We ran r²SCAN and r²SCAN+rVV10 on PrLuSe₃ (space group Cmcm) and found that its static dielectric constant is 17.4.

When Ba₂YInS₅ (space group Cmc2₁) is calculated with r²SCAN and r²SCAN+rVV10, the static dielectric constant is 12.7.

When Ca3IrO6 (space group R-3) is calculated with r²SCAN and HSE06, the static dielectric constant is 12.0.

We ran DFT-PBEsol on Ba2ZrSnO6 (space group P4/mmm) and found that its static dielectric constant is 34.1.

When MgSc2O4 (space group Fd-3m) is calculated with DFT-r2SCAN, the static dielectric constant is 13.9.

We ran revPBE+D3 on Mg4Nb2O9 (space group P-3c1) and found that its static dielectric constant is 13.7. Experiment gives it a static permittivity of 11 (ceramic, at microwave frequency).

We ran r²SCAN and HSE06 on Na₂CoS₂ (space group Ibam) and found that its static dielectric constant is 9.3.

When PbVO₃ (space group P4mm) is calculated with r²SCAN, with HSE06's ε∞, the static dielectric constant is 15.8.